Calculations on NbN (Fm-3m) with rev-vdW-DF2 yield a unit cell volume of 85.82 Å³ and a number of atoms in the cell of 8.
With r²SCAN+rVV10, we obtain for LiInAlSbO6 (Pna21) a volume of the conventional unit cell (Z = 4) of 441.2 Å³.
With r²SCAN+U, we obtain for Li₃NiFeSc₃O₈ (R3̄m, rhombohedral) a cell volume V (hexagonal axes) of 477.1 Å³ and a number of atoms in the cell of 48.
Calculations on Rb₂SiAs₂ (Ibam, orthorhombic) with HSE06 yield a unit cell volume of 654.4 Å³, a number of atoms in the cell of 20 and a volume per atom of 32.72 Å³.